Simulation summary

the CeO<sub>2</sub>(111)/Ag<sub>3</sub>PS<sub>4</sub>(010) interface was studied in r2SCAN+rVV10, where its interfacial work of separation equals 0.552 J/m^2, its d<sub>min</sub> (film–substrate) equals 2.34 Å and its interfacial dipole energy equals -0.733 eV.